cubic AmO₆Ra₂Sn (space group Fm-3m, no. 225) was studied in r2SCAN, where its total spin moment equals 5.0 μB per formula unit.
hexagonal CoCu (space group P-6m2, no. 187) was studied in r2SCAN, where its magnetic moment per formula unit equals 1.79 μB.
trigonal F₆InLiMg (space group P321, no. 150) was studied in r2SCAN+rVV10, where its total spin moment per formula unit equals 0.00 μB.
orthorhombic B₂Co₄Fe₃Mn₂ (space group Cmmm, no. 65) was studied in PBE, where its magnetic moment per formula unit equals 18.68 μB.
cubic Ag₃TaTe₄ (space group P-43m, no. 215) was studied in r2SCAN, where its total magnetic moment per formula unit equals 0.00 μB.
monoclinic Cu₃Se₂Tl (space group C2/m, no. 12) was studied in r2SCAN, where its magnetic moment equals 0.00 μB/formula unit.
Within PBE, rhombohedral GdHfN₂ (space group R-3m, no. 166) is found to have a magnetic moment of 0.00 μB per formula unit.
skutterudite CeP₁₂Ru₄ was studied in PBE0 (remark: in its own antiferromagnetic order), where its total moment μ_tot equals 0.00 μB per formula unit.
LaYRh2 (space group Amm2) was studied in r2SCAN, where its total magnetic moment per formula unit equals 0.00 μB.
Within LDA, CrHfCN (space group R3m) (remark: not the ground state) is found to have a net moment per formula unit of 1.85 μB.
AlB2-type chromium diboride was studied in MS2 (remark: in its own antiferromagnetic order), where its magnetic moment per formula unit equals 0.00 μB.
Within r2SCAN+rVV10, trigonal CeLi₂N₂ (space group P-3m1, no. 164) is found to have a net magnetic moment of 0.00 μB/formula unit.
Within PBE, tetragonal CoCu₆Pt (space group P4/mmm, no. 123) (remark: another spin order may be lower) is found to have a total spin moment of 1.46 μB per formula unit.
Co2Pt2PdMn2Ni (space group C2/m) was studied in PBEsol (remark: another spin order may be lower), where its total spin moment equals 11.09 μB/formula unit.
Within PBE+D3(BJ), HfMo2ReS8 (space group P3m1) is found to have a total spin moment of 0.44 μB/formula unit.
Within r2SCAN, orthorhombic CuGdSi₂ (space group Cmcm, no. 63) is found to have a total magnetic moment of 0.00 μB per formula unit.